Simulation summary

Crystal	Symmetry	Theory	Electronic DOS at the Fermi energy [per eV per atom]
BiSn2Au	R3m	r2SCAN+rVV10	0.56
Sn2RhBa2	C2/m	r²SCAN	0.50
Ru6VTa5	Immm	r²SCAN	0.60
Sn2InCo3	P6/mmm	r²SCAN	0.31
Sr2AuIn7	P-4m2	r²SCAN	0.25
Ni6Dy3Si2	Im-3m	r²SCAN	0.26
Rh6NbHf	P4/mmm	r²SCAN	0.55
Sn4In6Sr	P-6m2	r²SCAN	0.50